## LiCePO (space group P4/nmm)
r²SCAN results
electrons per atom (filled shells, Ce 5d): 1.7
band centre from the valence band top (filled shells, Ce 5d): -4.02 eV
electrons per atom (filled shells, Ce 4f): 1.0
band centre from the valence band top (filled shells, Ce 4f): -1.83 eV
electrons per atom (filled shells, P 3p): 4.1
band centre from the valence band top (filled shells, P 3p): -1.60 eV

## AgPdIO6 (space group P-31c)
HSE results
calculated least direct gap: 2.12 eV
calculated band gap with spin-orbit coupling: 1.92 eV
calculated least direct gap with spin-orbit coupling: 2.08 eV

## LiPd2 (space group Fd-3m), Cu dopant on a Li site, 1 in 8
MS-PBEl results
remark: doubtful: it includes the strain energy of another functional's geometry
substitution energy: 1.62 eV

## SrCuSbOSe2 (space group P21/m), V on Cu's site
DD-RSH-CAM results
transition level below conduction band (+1/-1): 0.48 eV

## FePd2Te2 (space group Ibam)
r²SCAN results
field gradient Vzz (Fe): -9.33 ×10²¹ V/m²
field gradient's asymmetry (Fe): 0.10
field gradient Vzz (Pd): -4.35 ×10²¹ V/m²
field gradient's asymmetry (Pd): 0.43
quadrupole coupling size (Pd): 69.3 MHz
highest NQR line (Pd): 20.1 MHz

## KAg2SnF8 (space group P2/m)
r²SCAN results
sizes of spin moments (with spin-orbit coupling, Ag): 0.28 μB

## BeI2 (space group I41/acd), at 600 K
r2SCAN+rVV10 results
lattice thermal conductivity: 0.45 W/(m K)
isotopically pure lattice thermal conductivity: 0.45 W/(m K)
lattice thermal conductivity in 100 nm grains: 0.41 W/(m K)
lattice thermal diffusivity: 0.37 mm²/s
isochoric heat capacity: 1.22 MJ/(m³ K)
heat capacity weighted anharmonic linewidth percent of frequency: 4.0

## Mn2AlCr3S8 (space group R-3m), at 300 K
r²SCAN results
frequency below which heat is carried (50%): 61 cm-1
frequency below which heat is carried (90%): 161 cm-1

## Tl4PbTe3 (space group I4/mcm)
DFT-LDA results
energy of formation: -0.27 eV per atom

## RbMnPuS3 (space group Cmcm)
r2SCAN+rVV10 results
mean electron mass: 1.20 electron masses

## Ba4CuNiTi2O12 (space group Cm)
r²SCAN results
volume: 13.0 Å³ per atom

## BaAu2P4 (space group Fddd)
r²SCAN results
electronic permittivity: 11.3
ionic permittivity: 8.39
refractive index: 3.37
birefringence: 0.738
reflectance below the gap: 0.294
electronic polarisability: 30.2 Å³ per formula unit

## triclinic copper tungstate (space group P-1), at 300 K
r²SCAN results
lattice thermal conductivity (a): 6.0 W/(m K)
lattice thermal conductivity (b): 9.3 W/(m K)
lattice thermal conductivity (c): 5.2 W/(m K)

## Sc8CN3S3 (space group R-3m), neutral vacant N site, 30-atom cell
HSE results
density of states within about 0.4 eV of the Fermi level: 0.316 states/eV per atom

## Y3S2 (space group R-3m)
r²SCAN results
elastic constant (C11): 141 GPa
elastic constant (C12): 32.2 GPa
elastic constant (C13): 52.6 GPa
elastic constant (C33): 134 GPa
elastic constant (C44): 48.0 GPa
elastic constant (C14): -19.6 GPa

## ZnCrTiS4 (space group Imma)
r²SCAN results
remark: may be too low, without LO-TO splitting
highest phonon frequency: 407 cm-1